crystal	symmetry	method	reflectivity at 450 nm [%]	reflectivity at 550 nm [%]	reflectivity at 633 nm [%]	reflectivity at 650 nm [%]
hexagonal C2 In1 Mg1 Ti4	P6̄m2	r²SCAN	40	49	46	45
monoclinic Al2 Ca3	C2/c	r²SCAN	58	61	64	64
Mg3RuGa2	Immm	r²SCAN	47	49	56	56
tetragonal As1 La1 Y1	I4/mmm	r2SCAN+rVV10	38	45	51	51